C9H9NO2S (P-1) / r2SCAN+rVV10 / N 2p electron count per atom (filled states) 3.5 / occupied N 2p band centre relative to the VBM -2.13 eV / S 3p electron count per atom (filled states) 1.6 / occupied S 3p band centre relative to the VBM -6.05 eV
rubidium rhodium oxide (RbRh4O8) (C2/m) / HSE06 / calculated smallest direct band-gap energy Eg,dir 0.14 eV
wurtzite-stannite Cu2MgSiSe4 / HSEsol / calculated smallest direct band-gap energy Eg,dir 2.14 eV / crystallographic density Dx 4.76 g cm⁻³ / E_compound − E_competing phases -10 meV atom⁻¹ [expt.: density = 4.676 g/cm³ (orthorhombic, single crystal, calculated from X-ray cell)]
NiSc7Cl12 (R-3) / r²SCAN / effective hole mass parallel to the ab plane 12 m_0 / m*h,∥c 11 m_0
C2H3CuClN (P21/m), on the lattice of C2H3AuClN / r2SCAN+D3(BJ) / minimum optical phonon frequency ω_min at the Γ point (imaginary modes negative) 24.68 cm-1
C6H18Cl4P2Re (P21/c) / r2SCAN+rVV10 shifted to the HSE06 gap / long-wavelength refractive index 1.81 / clamped-ion dielectric permittivity ε(∞) 3.27 / index of refraction at 589 nm 1.86 / zero-frequency electronic birefringence Δn(0) 0.032 / birefringence at 589 nm 0.046 / Abbe number Vd 16
Co5Al intermetallic (Amm2) / r²SCAN / calculated energy band gap 0.00 eV
ScIrSn intermetallic (P6_3/mmc) / r²SCAN / reflectivity for light of wavelength 450 nm 48 % / reflectivity for light of wavelength 550 nm 49 % / reflectivity for light of wavelength 633 nm 48 % / reflectivity for light of wavelength 650 nm 48 %